compound, space group, case, method, result
Bi2I2O8Th3, I4/mmm, -, r²SCAN+rVV10, ρ_calc 8.93 g/cm³; E_hull (compound itself excluded from the hull) 15 meV atom⁻¹; energy of cohesion 6.30 eV/atom
Co4Ni3O9, Imm2, -, r²SCAN+U, formation energy per atom -1.11 eV/atom
cubic perovskite CaCsF3, -, -, r²SCAN+rVV10, formation energy per atom -3.79 eV/atom
1T-Se2Sn, -, -, PBE+D3(BJ), C44 10.44 GPa; Hill-averaged Poisson ratio 0.267
CaO3Sn, R3c, -, "r²SCAN, averaged at 300 K", ⟨mh*⟩ 2.49 m_e
zinc-blende CdTe, F-43m, "ε_biax = +2% in the (001) plane, all other strains zero", LDA, lowest optical-branch frequency at the BZ center (negative for an imaginary mode) 137.4 cm^-1
Na2AuP, Cmcm, -, HSEsol, average volume per atom 21.1 Å^3/atom
BMo2Se4Te, P3m1, -, HSE06, theoretical band gap 1.19 eV